- AgCu2TaSe4 [P-42m], Ti substituting for Ta (Ti_Ta): r2SCAN+rVV10 with HSE06 band edges (0/-1) level relative to the valence band maximum 0.25 eV, (0/-1) level's depth below the conduction band minimum 2.06 eV
- C-type scandium oxide, N–Zr defect pair (N_O–Zr_Sc): PBE0 (+3/+2) level relative to the valence band maximum 1.80 eV, (+2/+1) level relative to the valence band maximum 1.95 eV, (+1/0) level relative to the valence band maximum 2.03 eV, (0/-2) level relative to the valence band maximum 5.86 eV
- MgZnO2 [R-3m], interstitial Mg (Mg_i): hybrid DFT (HSE06) (remark: further charges may be stable) (+2/+1) level relative to the valence band maximum 4.40 eV, (+2/+1) level's depth below the conduction band minimum 0.07 eV, (+1/0) level relative to the valence band maximum 4.45 eV, (+1/0) level's depth below the conduction band minimum 0.02 eV
- MgZn3Se4 [P-43m], interstitial Zn (Zn_i): r2SCAN with HSE06 band edges (remark: further charges may be stable) (+2/0) level relative to the valence band maximum 2.07 eV, (+2/0) level's depth below the conduction band minimum 0.56 eV
- Ga4AsP3 [P-43m], C on As's site: r2SCAN with HSE06 band edges (0/-1) level relative to the valence band maximum 0.05 eV, (0/-1) level's depth below the conduction band minimum 1.89 eV
- BABF (BaAl(BO3)F2) [P-62c], vanadium substituting for Al: DD-RSH-CAM (+2/+1) level relative to the valence band maximum 1.91 eV, (+2/+1) level's depth below the conduction band minimum 9.04 eV, (+1/0) level relative to the valence band maximum 4.01 eV, (+1/0) level's depth below the conduction band minimum 6.94 eV, (0/-1) level relative to the valence band maximum 7.16 eV, (0/-1) level's depth below the conduction band minimum 3.79 eV
- gallium arsenide (GaAs), Se–Si defect pair (Se_As–Si_Ga): hybrid DFT (HSE06) (+2/0) level relative to the valence band maximum 1.08 eV, (+2/0) level's depth below the conduction band minimum 0.27 eV
- GeAsS [Pnna], S vacancy: r2SCAN+rVV10 with HSE06 band edges (remark: further charges may be stable) (+2/0) level relative to the valence band maximum 0.15 eV, (+2/0) level's depth below the conduction band minimum 2.44 eV, (0/-1) level relative to the valence band maximum 1.81 eV, (0/-1) level's depth below the conduction band minimum 0.78 eV, (-1/-2) level relative to the valence band maximum 2.27 eV, (-1/-2) level's depth below the conduction band minimum 0.32 eV
- Sr5Ge2N6 [C2/c], S substituting for N (S_N), Wyckoff position 8f (0.22, 0.07, 0.44): r2SCAN with HSE06 band edges (+1/-1) level relative to the valence band maximum 2.02 eV
- 4H-silicon carbide, Cl–H defect pair (Cl_C–H_i): DFT (r2SCAN) (remark: Cl_C–H_i(+4) may not be converged) (+4/+2) level relative to the valence band maximum -0.28 eV
- monoclinic gallium oxide, F–vacancy defect pair (F_O–Vac_O): hybrid DFT (HSE06) (+3/+1) level relative to the valence band maximum 2.24 eV, (+3/+1) level's depth below the conduction band minimum 1.94 eV
- silicon diselenide (SiSe2) [P21/c], B substituting for Si (B_Si), site multiplicity 4, Wyckoff letter e, coordinates 0.36 0.2 0.36: hybrid DFT (HSE06) (+1/0) level relative to the valence band maximum 0.40 eV, (+1/0) level's depth below the conduction band minimum 2.85 eV, (0/-1) level relative to the valence band maximum 0.84 eV, (0/-1) level's depth below the conduction band minimum 2.41 eV
- K2ZrGe2O7 [C2/c], Nb substituting for Zr (Nb_Zr): hybrid DFT (HSE06) (+1/0) level relative to the valence band maximum 4.04 eV, (+1/0) level's depth below the conduction band minimum 1.90 eV, (0/-3) level relative to the valence band maximum 5.17 eV, (0/-3) level's depth below the conduction band minimum 0.77 eV
- Ta2Ni3S8 [Pbam], Ni on Ta's site: r2SCAN with HSE06 band edges (+1/0) level relative to the valence band maximum 0.29 eV, (+1/0) level's depth below the conduction band minimum 0.80 eV, (0/-1) level relative to the valence band maximum 0.93 eV, (0/-1) level's depth below the conduction band minimum 0.16 eV
- double perovskite Sr2YSbO6, Mg substituting for Y (Mg_Y): r2SCAN with HSE06 band edges (0/-1) level relative to the valence band maximum 1.13 eV, (0/-1) level's depth below the conduction band minimum 4.64 eV
- Ca4Si2O7F2 [P21/c], Si vacancy defect (Vac_Si), site multiplicity 4, Wyckoff letter e, coordinates 0.23 0.19 0.63: r2SCAN with HSE06 band edges (+3/+2) level relative to the valence band maximum 0.24 eV, (+3/+2) level's depth below the conduction band minimum 6.21 eV, (+2/+1) level relative to the valence band maximum 0.98 eV, (+2/+1) level's depth below the conduction band minimum 5.47 eV, (+1/0) level relative to the valence band maximum 2.08 eV, (+1/0) level's depth below the conduction band minimum 4.38 eV
- orthorhombic Bi2Se3 [Pnma], Bi vacancy, site 4c at 0.01 0.25 0.17: r2SCAN+rVV10 with HSE06 band edges (+3/+1) level relative to the valence band maximum 0.41 eV, (+3/+1) level's depth below the conduction band minimum 1.12 eV, (+1/-3) level relative to the valence band maximum 0.75 eV, (+1/-3) level's depth below the conduction band minimum 0.78 eV
- hexagonal La2O3 [P-3m1], C on O's site: hybrid DFT (HSE06) (remark: the host may rearrange around C_O(+6); C_O(+6) may not be converged; the host may rearrange around C_O(+4)) (+6/+4) level relative to the valence band maximum 2.49 eV, (+6/+4) level's depth below the conduction band minimum 2.82 eV
- Sr3InRhO6 [R-3c], La substituting for Sr (La_Sr): DD-RSH-CAM (remark: further charges may be stable) (+1/0) level relative to the valence band maximum 3.79 eV, (+1/0) level's depth below the conduction band minimum 0.81 eV
- amorphous ZnSnO3, Y on Sn's site, mean over sites: DFT (r2SCAN) (remark: the same calculation in HSE06 failed its lab check; a learned potential made the glass) (0/-1) level relative to the valence band maximum 0.20 eV
- CuInGeSe4 [I-4], Sn substituting for In (Sn_In): DD-RSH-CAM (+1/0) level relative to the valence band maximum 1.70 eV, (+1/0) level's depth below the conduction band minimum 0.49 eV, (0/-1) level relative to the valence band maximum 1.81 eV, (0/-1) level's depth below the conduction band minimum 0.38 eV
- BaAgSb [P63/mmc], C on Sb's site: r2SCAN+rVV10 with HSE06 band edges (0/-1) level relative to the valence band maximum 0.01 eV, (0/-1) level's depth below the conduction band minimum 0.50 eV
- Ruddlesden–Popper Ba3Sn2O7, H interstitial (H_i): DD-RSH-CAM (+1/-1) level relative to the valence band maximum 4.46 eV, (+1/-1) level's depth below the conduction band minimum 0.38 eV
- AgSO3F [P21], F vacancy, site 2a at 0.24 0.76 0.62: r2SCAN with HSE06 band edges (0/-1) level relative to the valence band maximum 2.03 eV, (0/-1) level's depth below the conduction band minimum 2.37 eV